Calculations on Y3Mg2RhIr2Zn [Amm2, #38] with r²SCAN yield an unscreened plasma frequency of 3.44 eV, a root-mean-square Fermi velocity of 4.34 ×10⁵ m/s, a λ × ρ0 of 19.7 ×10⁻¹⁶ Ω m², a smallest principal plasma frequency of 3.16 eV, a ħω_p (max) of 3.60 eV and a resistivity scaling figure of merit ρλ for the best axis of 16.9 ×10⁻¹⁶ Ω m².
With r²SCAN, we obtain for Sc2Ge5 [Pmmn] an unscreened plasma frequency of 4.97 eV, a root-mean-square Fermi velocity of 6.83 ×10⁵ m/s, a λ × ρ0 of 15.0 ×10⁻¹⁶ Ω m², a smallest principal plasma frequency of 2.59 eV, a ħω_p (max) of 6.15 eV and a resistivity scaling figure of merit ρλ for the best axis of 10.0 ×10⁻¹⁶ Ω m².
Calculations on Nd2Re3Si5 [P4/mnc, #128] with r²SCAN yield an unscreened plasma frequency of 1.74 eV, a root-mean-square Fermi velocity of 2.43 ×10⁵ m/s, a λ × ρ0 of 41.4 ×10⁻¹⁶ Ω m², a smallest principal plasma frequency of 1.11 eV, a ħω_p (max) of 2.58 eV and a resistivity scaling figure of merit ρλ for the best axis of 19.5 ×10⁻¹⁶ Ω m².
Calculations on TiSnSb [Fddd, #70] with r²SCAN yield an unscreened plasma frequency of 3.26 eV, a root-mean-square Fermi velocity of 4.21 ×10⁵ m/s, a λ × ρ0 of 21.6 ×10⁻¹⁶ Ω m², a smallest principal plasma frequency of 2.77 eV, a ħω_p (max) of 3.48 eV and a resistivity scaling figure of merit ρλ for the best axis of 18.5 ×10⁻¹⁶ Ω m².
Calculations on Au10Al2Bi [Fmmm, #69] with r²SCAN yield an unscreened plasma frequency of 5.13 eV, a root-mean-square Fermi velocity of 7.97 ×10⁵ m/s, a λ × ρ0 of 15.8 ×10⁻¹⁶ Ω m², a smallest principal plasma frequency of 4.52 eV, a ħω_p (max) of 5.51 eV and a resistivity scaling figure of merit ρλ for the best axis of 13.4 ×10⁻¹⁶ Ω m².
With r²SCAN, we obtain for MgNiSi [Pnma, #62] an unscreened plasma frequency of 4.64 eV, a root-mean-square Fermi velocity of 5.67 ×10⁵ m/s, a λ × ρ0 of 14.1 ×10⁻¹⁶ Ω m², a smallest principal plasma frequency of 3.42 eV, a ħω_p (max) of 5.64 eV and a resistivity scaling figure of merit ρλ for the best axis of 9.88 ×10⁻¹⁶ Ω m².
With r2SCAN+rVV10, we obtain for La4GeBiSe2 [P2/m] an unscreened plasma frequency of 3.11 eV, a root-mean-square Fermi velocity of 6.24 ×10⁵ m/s, a λ × ρ0 of 31.9 ×10⁻¹⁶ Ω m², a smallest principal plasma frequency of 2.99 eV, a ħω_p (max) of 3.21 eV and a resistivity scaling figure of merit ρλ for the best axis of 30.4 ×10⁻¹⁶ Ω m².
With r²SCAN, we obtain for LaPd2PtSi [I4mm, #107] an unscreened plasma frequency of 3.91 eV, a root-mean-square Fermi velocity of 4.58 ×10⁵ m/s, a λ × ρ0 of 15.6 ×10⁻¹⁶ Ω m², a smallest principal plasma frequency of 3.52 eV, a ħω_p (max) of 4.60 eV and a resistivity scaling figure of merit ρλ for the best axis of 12.6 ×10⁻¹⁶ Ω m².
With r²SCAN, we obtain for La3Ag2Ga [P4/mmm, #123] an unscreened plasma frequency of 3.57 eV, a root-mean-square Fermi velocity of 4.07 ×10⁵ m/s, a λ × ρ0 of 17.4 ×10⁻¹⁶ Ω m², a smallest principal plasma frequency of 3.22 eV, a ħω_p (max) of 3.74 eV and a resistivity scaling figure of merit ρλ for the best axis of 17.0 ×10⁻¹⁶ Ω m².
With r²SCAN, we obtain for Hf4MoPd [P4/mmm] an unscreened plasma frequency of 4.31 eV, a root-mean-square Fermi velocity of 3.45 ×10⁵ m/s, a λ × ρ0 of 9.90 ×10⁻¹⁶ Ω m², a smallest principal plasma frequency of 3.44 eV, a ħω_p (max) of 4.69 eV and a resistivity scaling figure of merit ρλ for the best axis of 8.23 ×10⁻¹⁶ Ω m².
Calculations on TiRuPt [Cm, #8] with r²SCAN yield an unscreened plasma frequency of 4.08 eV, a root-mean-square Fermi velocity of 4.04 ×10⁵ m/s, a λ × ρ0 of 12.8 ×10⁻¹⁶ Ω m², a smallest principal plasma frequency of 3.10 eV, a ħω_p (max) of 4.67 eV and a resistivity scaling figure of merit ρλ for the best axis of 9.95 ×10⁻¹⁶ Ω m².
Calculations on Ca2Au3Zn4Ga [P-4m2] with r²SCAN yield an unscreened plasma frequency of 5.52 eV, a root-mean-square Fermi velocity of 7.49 ×10⁵ m/s, a λ × ρ0 of 13.0 ×10⁻¹⁶ Ω m², a smallest principal plasma frequency of 3.60 eV, a ħω_p (max) of 6.27 eV and a resistivity scaling figure of merit ρλ for the best axis of 10.2 ×10⁻¹⁶ Ω m².
Calculations on LaRuGa6 [P4/mmm] with r²SCAN yield an unscreened plasma frequency of 4.89 eV, a root-mean-square Fermi velocity of 6.50 ×10⁵ m/s, a λ × ρ0 of 14.2 ×10⁻¹⁶ Ω m², a smallest principal plasma frequency of 4.32 eV, a ħω_p (max) of 5.15 eV and a resistivity scaling figure of merit ρλ for the best axis of 13.1 ×10⁻¹⁶ Ω m².
Calculations on ScMg5In6 [Immm] with r²SCAN yield an unscreened plasma frequency of 5.91 eV, a root-mean-square Fermi velocity of 8.76 ×10⁵ m/s, a λ × ρ0 of 13.0 ×10⁻¹⁶ Ω m², a smallest principal plasma frequency of 5.63 eV, a ħω_p (max) of 6.18 eV and a resistivity scaling figure of merit ρλ for the best axis of 12.2 ×10⁻¹⁶ Ω m².
With r²SCAN, we obtain for Y2MnRh4Ge3 [P-4m2, #115] an unscreened plasma frequency of 2.18 eV, a root-mean-square Fermi velocity of 2.50 ×10⁵ m/s, a λ × ρ0 of 31.2 ×10⁻¹⁶ Ω m², a smallest principal plasma frequency of 1.67 eV, a ħω_p (max) of 2.40 eV and a resistivity scaling figure of merit ρλ for the best axis of 26.9 ×10⁻¹⁶ Ω m².
With r²SCAN, we obtain for Sr8Ir2In [C2/m, #12] an unscreened plasma frequency of 2.06 eV, a root-mean-square Fermi velocity of 2.80 ×10⁵ m/s, a λ × ρ0 of 35.6 ×10⁻¹⁶ Ω m², a smallest principal plasma frequency of 1.92 eV, a ħω_p (max) of 2.23 eV and a resistivity scaling figure of merit ρλ for the best axis of 31.2 ×10⁻¹⁶ Ω m².
Calculations on Mg3InSn2 [Cmmm, #65] with r²SCAN yield an unscreened plasma frequency of 8.64 eV, a root-mean-square Fermi velocity of 13.3 ×10⁵ m/s, a λ × ρ0 of 9.15 ×10⁻¹⁶ Ω m², a smallest principal plasma frequency of 7.66 eV, a ħω_p (max) of 9.21 eV and a resistivity scaling figure of merit ρλ for the best axis of 8.27 ×10⁻¹⁶ Ω m².
Calculations on Y4Ni3FeO12 [P-1, #2] with r2SCAN+U yield an unscreened plasma frequency of 1.46 eV, a root-mean-square Fermi velocity of 2.64 ×10⁵ m/s, a λ × ρ0 of 67.8 ×10⁻¹⁶ Ω m², a smallest principal plasma frequency of 1.28 eV, a ħω_p (max) of 1.63 eV and a resistivity scaling figure of merit ρλ for the best axis of 53.1 ×10⁻¹⁶ Ω m².
With r²SCAN, we obtain for MgHfPt2Al2 [P-3m1] an unscreened plasma frequency of 5.37 eV, a root-mean-square Fermi velocity of 6.68 ×10⁵ m/s, a λ × ρ0 of 12.0 ×10⁻¹⁶ Ω m², a smallest principal plasma frequency of 5.20 eV, a ħω_p (max) of 5.69 eV and a resistivity scaling figure of merit ρλ for the best axis of 10.3 ×10⁻¹⁶ Ω m².
Calculations on Rh3CuGa2 [P-3m1, #164] with r²SCAN yield an unscreened plasma frequency of 5.43 eV, a root-mean-square Fermi velocity of 5.79 ×10⁵ m/s, a λ × ρ0 of 10.5 ×10⁻¹⁶ Ω m², a smallest principal plasma frequency of 4.56 eV, a ħω_p (max) of 5.81 eV and a resistivity scaling figure of merit ρλ for the best axis of 9.54 ×10⁻¹⁶ Ω m².
Calculations on Ba3Ga2Si2 [Immm, #71] with r²SCAN yield an unscreened plasma frequency of 2.21 eV, a root-mean-square Fermi velocity of 4.10 ×10⁵ m/s, a λ × ρ0 of 42.3 ×10⁻¹⁶ Ω m², a smallest principal plasma frequency of 0.75 eV, a ħω_p (max) of 3.11 eV and a resistivity scaling figure of merit ρλ for the best axis of 22.6 ×10⁻¹⁶ Ω m².
Calculations on Sc3Mg [P6_3/mmc, #194] with r²SCAN yield an unscreened plasma frequency of 2.64 eV, a root-mean-square Fermi velocity of 2.30 ×10⁵ m/s, a λ × ρ0 of 17.4 ×10⁻¹⁶ Ω m², a smallest principal plasma frequency of 2.30 eV, a ħω_p (max) of 3.23 eV and a resistivity scaling figure of merit ρλ for the best axis of 12.1 ×10⁻¹⁶ Ω m².
Calculations on NiCuAu2 [Cmmm, #65] with r²SCAN yield an unscreened plasma frequency of 4.08 eV, a root-mean-square Fermi velocity of 5.56 ×10⁵ m/s, a λ × ρ0 of 18.1 ×10⁻¹⁶ Ω m², a smallest principal plasma frequency of 3.68 eV, a ħω_p (max) of 4.46 eV and a resistivity scaling figure of merit ρλ for the best axis of 15.5 ×10⁻¹⁶ Ω m².
With r²SCAN, we obtain for NiPtP [Pmn2_1, #31] an unscreened plasma frequency of 3.72 eV, a root-mean-square Fermi velocity of 4.43 ×10⁵ m/s, a λ × ρ0 of 16.5 ×10⁻¹⁶ Ω m², a smallest principal plasma frequency of 3.24 eV, a ħω_p (max) of 4.34 eV and a resistivity scaling figure of merit ρλ for the best axis of 12.4 ×10⁻¹⁶ Ω m².
With r²SCAN, we obtain for Ti3NbPd2 [P4/mmm, #123] an unscreened plasma frequency of 4.33 eV, a root-mean-square Fermi velocity of 3.14 ×10⁵ m/s, a λ × ρ0 of 8.73 ×10⁻¹⁶ Ω m², a smallest principal plasma frequency of 3.56 eV, a ħω_p (max) of 4.67 eV and a resistivity scaling figure of merit ρλ for the best axis of 7.34 ×10⁻¹⁶ Ω m².
With r²SCAN, we obtain for SrAuZn [C2/m, #12] an unscreened plasma frequency of 4.36 eV, a root-mean-square Fermi velocity of 5.89 ×10⁵ m/s, a λ × ρ0 of 17.0 ×10⁻¹⁶ Ω m², a smallest principal plasma frequency of 3.12 eV, a ħω_p (max) of 5.42 eV and a resistivity scaling figure of merit ρλ for the best axis of 12.3 ×10⁻¹⁶ Ω m².
Calculations on FeRuRhSi [F-43m, #216] with r²SCAN yield an unscreened plasma frequency of 4.24 eV, a root-mean-square Fermi velocity of 4.03 ×10⁵ m/s, a λ × ρ0 of 16.4 ×10⁻¹⁶ Ω m² and a degree of transport spin polarisation of 76 %.
Calculations on Ni2IrSi [P4/mmm] with r²SCAN yield an unscreened plasma frequency of 3.32 eV, a root-mean-square Fermi velocity of 3.41 ×10⁵ m/s, a λ × ρ0 of 16.9 ×10⁻¹⁶ Ω m², a smallest principal plasma frequency of 3.30 eV, a ħω_p (max) of 3.34 eV and a resistivity scaling figure of merit ρλ for the best axis of 16.0 ×10⁻¹⁶ Ω m².
With r²SCAN, we obtain for HfFe3Ge2 [P6_3/mmc, #194] an unscreened plasma frequency of 3.35 eV, a root-mean-square Fermi velocity of 3.34 ×10⁵ m/s, a λ × ρ0 of 16.1 ×10⁻¹⁶ Ω m², a smallest principal plasma frequency of 2.68 eV, a ħω_p (max) of 3.64 eV and a resistivity scaling figure of merit ρλ for the best axis of 13.6 ×10⁻¹⁶ Ω m².
With r²SCAN, we obtain for Tb4Rh7Sb6 [Im-3m, #229] an unscreened plasma frequency of 2.53 eV, a root-mean-square Fermi velocity of 3.25 ×10⁵ m/s and a λ × ρ0 of 25.4 ×10⁻¹⁶ Ω m².
Calculations on YZrP [I4/mmm, #139] with r²SCAN yield an unscreened plasma frequency of 3.68 eV, a root-mean-square Fermi velocity of 4.05 ×10⁵ m/s, a λ × ρ0 of 16.4 ×10⁻¹⁶ Ω m², a smallest principal plasma frequency of 2.44 eV, a ħω_p (max) of 4.17 eV and a resistivity scaling figure of merit ρλ for the best axis of 13.3 ×10⁻¹⁶ Ω m².
With r²SCAN, we obtain for Nb2WRh [P4/mmm, #123] an unscreened plasma frequency of 5.09 eV, a root-mean-square Fermi velocity of 4.49 ×10⁵ m/s, a λ × ρ0 of 9.19 ×10⁻¹⁶ Ω m², a smallest principal plasma frequency of 5.02 eV, a ħω_p (max) of 5.12 eV and a resistivity scaling figure of merit ρλ for the best axis of 8.94 ×10⁻¹⁶ Ω m².